With r2SCAN, we obtain for In2Ag8Mg [C2/m, #12] a quadrupole coupling size (In) of 54.0 MHz and a highest NQR line (In) of 8.99 MHz.
With r2SCAN, we obtain for Al4Nb2Y(103) [I4/mmm, #139] a surface energy of 1.95 J/m2.